GGA-PBE predicts that fcc lanthanum in Fm-3m has a cell volume V of 147.4 Å³ and a number of atoms in the cell of 4.

r²SCAN predicts that InSn in R-3m has a cell volume V (hexagonal axes) of 161.3 Å³ and a number of formula units Z of 3.

GGA-PBEsol gives SSn3Te2 in I4/mmm a cell volume V of 344.8 Å³, a number of formula units Z of 2 and a volume per atom of 28.73 Å³.

HSE predicts that Cl3CsK2 in P-3m1 has a cell volume V of 213.3 Å³, a number of atoms in the cell of 6 and a volume per atom of 35.55 Å³.

r²SCAN gives Ca3N3Rh in P63/m a cell volume V (14 atoms) of 227.4 Å³ and a volume per atom of 16.24 Å³.

r²SCAN gives Si2TiZr2 in P4/mbm a cell volume V (Z = 2) of 177.7 Å³.

MACE-MPA-0 (machine-learned potential) predicts that FeNi6Os in C2/m has a cell volume V (Z = 2) of 184.9 Å³.

r²SCAN gives antiperovskite Sr3SnO in Pm-3m a cell volume V (5 atoms) of 136.8 Å³ and a volume per atom of 27.36 Å³.

r²SCAN predicts that Ag2MnTe3 in Imm2 has a cell volume V of 369.4 Å³ and a number of formula units Z of 2.

MACE-MPA-0 (machine-learned potential) predicts that LaO6Y3 in Pm has a cell volume V of 146.0 Å³ and a number of formula units Z of 1.

SevenNet-l3i5 (machine-learned potential) predicts that Ba2Cd4CoIr in Amm2 has a cell volume V (Z = 2) of 428.1 Å³.

GGA-PBEsol predicts that Ca3CuN3Ni2 in Cccm has a cell volume V of 522.7 Å³, a number of atoms in the cell of 36 and a volume per atom of 14.52 Å³.